Computed values

With r2SCAN+rVV10, we obtain for LiAgCaI4 (Imma) an energy of formation of -1.24 eV per atom.
Calculations on CsHIF (Cm) with r2SCAN+rVV10 yield an energy of formation of -1.74 eV per atom.
With r2SCAN, we obtain for orthorhombic ZnCu₅ (Cmmm) an energy of formation of -0.05 eV per atom.
Calculations on rhombohedral Mn₆Nb₇ (R-3m) with r2SCAN yield an energy of formation of -0.01 eV per atom.
Calculations on Cs2InCl5 (P4/mmm) with PBEsol yield an energy of formation of -1.68 eV per atom.
With r2SCAN+rVV10, we obtain for Ga3AlNP3 (Amm2) (remark: doubtful: it includes the strain energy of another functional's geometry) an energy of formation of -0.50 eV per atom.
With r2SCAN, we obtain for orthorhombic GaNiV₂ (Immm) an energy of formation of -0.30 eV per atom.
With PET-MAD-S 1.6 (machine-learned potential), we obtain for monoclinic Pd₃PtP (C2/m) an energy of formation of -0.40 eV per atom.
With r2SCAN, we obtain for monoclinic Ca₂TeO₅ (C2/c) an energy of formation of -2.37 eV per atom.
With r2SCAN+rVV10, we obtain for Sr3AsP (P21/c) an energy of formation of -1.28 eV per atom.
Calculations on monoclinic RhTa₅ (C2/m) with r2SCAN yield an energy of formation of -0.25 eV per atom.
Calculations on full-Heusler SnHfRu₂ with r2SCAN0 yield an energy of formation of -1.00 eV per atom.